Formula, Space group, Case, Theory, Result
INiO6Pd, P42nm, -, r2SCAN, Ni-site μ_spin magnitude (incl. SOC) 1.51 μB; Pd-site μ_spin magnitude (incl. SOC) 0.22 μB; total spin mag. moment incl. SO coupling 1.25 μB per formula unit
La4FeCuCo2Ge8, Cm, -, LDA, density of electronic states g(E) within roughly 0.4 eV on either side of the Fermi level 0.596 states/eV per atom
Ga5Mg, C2/m, -, r2SCAN, hyperbolic spectral bandwidth Δ(ħω) 0.00 eV; average interband ε₂ between 800 and 2500 nm 86
BaMn2O6Pr, P4/mmm, -, r2SCAN+U, elastic tensor component C11 295 GPa; elastic tensor component C12 119 GPa; elastic tensor component C13 115 GPa; elastic tensor component C33 301 GPa; elastic tensor component C44 118 GPa; elastic tensor component C66 120 GPa
ZrTa5C5, C2/m, -, r2SCAN, magnetization M 0.00 μB per atom
CaMgMnP2, P3m1, (01-11) face, r2SCAN, surface energy per unit area 0.68 J/m^2
ClHg3I2P, Pm, -, r2SCAN, formation enthalpy -0.41 eV per atom
Ag2HgO2, P43212, -, r2SCAN with spin–orbit coupling, spin splitting of the valence band 0.00 meV; magnitude of the conduction-band spin splitting 0.00 meV